When Pt5InP (platinum indium phosphide) [P4/mmm, #123] is calculated with HSE06 + SOC, the intrinsic electrical conductivity divided by the relaxation time at 300 K is 230 ×10¹⁸ per Ω m s, the intrinsic electrical conductivity divided by the relaxation time at 600 K is 230 ×10¹⁸ per Ω m s and the intrinsic electrical conductivity divided by the relaxation time at 900 K is 240 ×10¹⁸ per Ω m s.

When KTl6In7S14 [R-3] (temperature: 600, bands: hse06, carriers: electrons, doping: 19) is calculated with derived from AMSET without the carriers' screening of phonons (r²SCAN's bands fitted to HSE06's, with spin-orbit coupling), and from the phonons' Boltzmann equation (r²SCAN), the peak n-type ZT at 600 K with the lattice thermal conductivity scaled from 300 K is 1.03.

When the Lu-Co-Al compound Lu2CoAl3 [P63/mmc, #194] is calculated with r2SCAN, the calculated VBM–CBM gap is 0.00 eV.

When Cd1 Cu2 S3 Si1 Te1 [Pmn21, #31] is calculated with r2SCAN, the cell volume per atom is 21.2 Å3/atom.

When a (10-10)-oriented surface of O1-LiTiS2 (terminated by S over LiTi) is calculated with r2SCAN, the workfunction is 4.63 eV.

When the (001) surface of Ba2MnO3 [C2/c] (ending in O over Ba, from the bulk band edges) is calculated with r²SCAN+U, the surface electron affinity is 0.83 eV.

We ran HSE06 on Ag1 C3 N1 O4 [Pbca, #61] and found that its calculated VBM–CBM gap is 2.46 eV.

When C16H13N3O2 [P-1, #2] is calculated with r²SCAN+rVV10, the energy separation between the two highest valence bands is 0.01 eV.